Simulation summary

Calculations on NbSe (niobium monoselenide) [P63/mmc] with hybrid DFT (HSE06) yield a volume of the conventional unit cell (Z = 2) of 69.55 Å³.

Calculations on GeF4 (tetrafluorogermane) [I-43m] with r²SCAN+rVV10 yield a volume of the conventional unit cell of 146.4 Å³, a number of atoms in the cell of 10 and a volume per atom of 14.64 Å³.

With DFT (r2SCAN), we obtain for CsAsF4 [Cc] a volume of the unit cell (24 atoms) of 481.0 Å³.

With DFT (r2SCAN), we obtain for Cs2TeO3 [P321] a volume of the unit cell (Z = 2) of 319.4 Å³ and a volume per atom of 26.62 Å³.

With DFT (PBEsol), we obtain for Al4NiCu3 [R3] a unit cell volume (hexagonal axes, Z = 3) of 310.3 Å³.

With DFT (r2SCAN), we obtain for La2NiGa4Ge2 [I4/mmm] a unit cell volume (Z = 2) of 368.9 Å³.

Calculations on RhRuBa2Ge2 [P-4m2] with DFT-LDA yield a volume of the conventional unit cell of 144.7 Å³ and a number of formula units Z of 1.

Calculations on Bi2La3Te [Immm] with PET-OMAD-S (machine-learned potential) yield a cell volume V (12 atoms) of 418.0 Å³.